Q: What does rev-vdW-DF2 give for Ti5S2Se8 in #12?
A: The mean density of states in a window of roughly ±0.4 eV centred on EF is 0.360 states/eV per atom.

Q: What does r2SCAN+rVV10 give for a random alloy of Hg0.75Mn0.25Se in #216?
A: The mean absolute spin magnetic moment within Mn atomic spheres is 4.25 μB.